Compound  Space group  Method  Remark  Net magnetic moment [μB per formula unit]
CsTlPdF6  F-43m  r2SCAN+rVV10  -  0.00
CaBiTe4  P-3m1  r2SCAN  -  0.00
FrAgPuS3  Cmcm  r2SCAN+rVV10  -  4.00
Y3Pa3Hf2O16  C222  r2SCAN  -  0.00
CoNi2Zn  I4/mmm  HSE06  -  3.02
SrAg10Al2  Fmmm  r2SCAN  -  0.00
Mg7H12F2  Cm  HSE06  -  0.00
SnGeTe2  R-3m  r2SCAN+rVV10  -  0.00
Sr2Ag2MnO2Se2  I4/mmm  r2SCAN  another spin order may be lower  4.75
SnF4  I4/mmm  r2SCAN+rVV10  -  0.00
Cu2SiO3  P-42m  HSE06  -  0.00
Pb3SnTe4  Pm-3m  r2SCAN+rVV10  -  0.00
La3SmNi4  P3m1  r2SCAN  4f moments left out  0.03
NdScO4  Cm  PBEsol  another spin order may be lower  3.0
Ni2Ga3Ge  R3m  r2SCAN  -  0.00
YbPd3B  Pm-3m  r2SCAN+rVV10  -  0.00
FeCoNi2  Pmm2  optB86b-vdW  another spin order may be lower  5.51
Hg2CdTe2S  Cmc21  r2SCAN+rVV10  -  0.00
CrTiCN  Pmmm  LDA  -  0.00
Sc6Ir2O  P21/c  r2SCAN  -  0.00
ScTi2O5  Cc  r2SCAN+U  -  1.00
orthorhombic Ca2Si  -  r2SCAN+rVV10  -  0.00
BiSbOSe2  C2/m  HSE06+D3  -  0.00
MoSb2O4(TeO3)2  C2/c  r2SCAN+rVV10  -  0.00